Calculated properties

YZn12 (space group I4/mmm, tetragonal), element: Y by a learned potential, harmonic, on a structure that the potential relaxed and DFT didn't → MLIP ratio of the top to the bottom of the first phonon gap (1 if gapless) 1, MLIP zero-point energy E_ZPE 24.8 meV per atom, vibrational entropy at 298 K from a machine-learning potential 499 J/(mol K), Y phonon band center (MLIP) 137 1/cm, single-axis rms vibrational amplitude of yttrium at 298 K with a machine learning interatomic potential 0.077 Å
Ti5Te (space group Cmmm), (100) surface, 4.0 Å film by PBEsol+DMFT → linear specific heat coefficient γ 23.568 mJ/(mol K²)
La2Pt6Al (space group P-3m1, trigonal) by r2SCAN → ΔE_hull 15 meV per atom, E_coh 6.17 eV atom⁻¹, Fermi-level density of states 0.27 per eV per atom, unrenormalized Sommerfeld coefficient γ0 5.76 mJ/(mol K²), D_calc 14.32 g/cm³, ΔEf with SOC -1.063 eV atom⁻¹
Mg2RhIn3 (space group R-3m, rhombohedral) by PBEsol+DMFT → linear specific heat coefficient γ 4.494 mJ/(mol K²)
La3Co2Sn7 (space group Cmmm, orthorhombic) by PBEsol+DMFT at 600 K with a fixed double counting → magnetic-ion PDOS normalized to the total DOS at the poorer DMFT gap edge (0 when the gap is absent or determined by a wide band) 0.00 %, electronic heat capacity coefficient by DMFT 23.0 mJ/(mol K²)
VGeSi (space group I4mm, tetragonal) by PBEsol → minimum optical phonon frequency ω_min at the Γ point (imaginary modes negative) 219.8 1/cm, linear CTE α_avg (300 K) 9.716 10⁻⁶/K, in-plane (⊥ c) coefficient of linear thermal expansion at 300 K 9.078 10⁻⁶/K, linear thermal expansion coefficient parallel to the c axis at 300 K 10.99 10⁻⁶/K, overall Grueneisen parameter (T = 300 K) 1.716, CP(T = 300 K) 68.49 J/(mol K)
Nb6InBi (space group Pm-3, cubic) by PBEsol+DMFT → linear specific heat coefficient γ 39.248 mJ/(mol K²)
RuIr3 (space group P4/mmm, tetragonal) by PBEsol+DMFT → linear specific heat coefficient γ 8.992 mJ/(mol K²)
tetragonal ZrOS (space group P4/nmm) by PBEsol → minimum optical phonon frequency ω_min at the Γ point (imaginary modes negative) 169.3 1/cm, linear CTE α_avg (300 K) 7.761 10⁻⁶/K, in-plane (⊥ c) coefficient of linear thermal expansion at 300 K 8.354 10⁻⁶/K, linear thermal expansion coefficient parallel to the c axis at 300 K 6.575 10⁻⁶/K, overall Grueneisen parameter (T = 300 K) 1.697, CP(T = 300 K) 61.71 J/(mol K)
GaAlAsP (space group R3m) by r2SCAN → Cv (T = 50 K) 18.8 J/(mol K), Cv (T = 100 K) 44.8 J/(mol K), Cv (T = 200 K) 75.6 J/(mol K), Cv (T = 298 K) 87.2 J/(mol K), Cv (T = 600 K) 96.4 J/(mol K), Cv (T = 1000 K) 98.4 J/(mol K)
cubic perovskite samarium nickel oxide (SmNiO3), starting from the Pm-3m structure by PBEsol+DMFT → linear specific heat coefficient γ 6.745 mJ/(mol K²)
CaB2O4 (calcium metaborate) (space group P63, hexagonal) by a learned potential, harmonic, on a structure that the potential relaxed and DFT didn't → MLIP ratio of the top to the bottom of the first phonon gap (1 if gapless) 1.02, MLIP zero-point energy E_ZPE 112.5 meV per atom, vibrational entropy at 298 K from a machine-learning potential 77.7 J/(mol K) [experiment: CaB2O4 (orthorhombic): standard entropy = 105 J/(mol K) (298 K)]
O3-sodium chromium oxide (NaCrO2) (space group R-3m, rhombohedral) by r2SCAN+U → vibrational contribution to the entropy at 50 K 1.2 J/(mol K), vibrational contribution to the entropy at 100 K 9.6 J/(mol K), vibrational contribution to the entropy at 200 K 36.8 J/(mol K), vibrational contribution to the entropy at 298 K 63.6 J/(mol K), vibrational contribution to the entropy at 600 K 123.6 J/(mol K), vibrational contribution to the entropy at 1000 K 172.0 J/(mol K) [experiment: standard entropy = 83.3 J/(mol K) (298 K)]
Fe2NiPt8 (space group C2/m, monoclinic) by r2SCAN → ΔE_hull 54 meV per atom, E_coh 5.61 eV atom⁻¹, Fermi-level density of states 0.71 per eV per atom, unrenormalized Sommerfeld coefficient γ0 18.4 mJ/(mol K²), D_calc 18.01 g/cm³, ΔEf with SOC -0.191 eV atom⁻¹
AgInSeS (space group Cc, monoclinic) by r2SCAN+rVV10 → vibrational contribution to the entropy at 50 K 35.6 J/(mol K), vibrational contribution to the entropy at 100 K 73.2 J/(mol K), vibrational contribution to the entropy at 200 K 128.0 J/(mol K), vibrational contribution to the entropy at 298 K 164.4 J/(mol K), vibrational contribution to the entropy at 600 K 232.0 J/(mol K), vibrational contribution to the entropy at 1000 K 282.8 J/(mol K)
Ti3RuPd4 (space group P4/mmm, tetragonal) by r2SCAN → ΔE_hull 26 meV per atom, E_coh 5.26 eV atom⁻¹, Fermi-level density of states 0.47 per eV per atom, unrenormalized Sommerfeld coefficient γ0 8.96 mJ/(mol K²), D_calc 9.26 g/cm³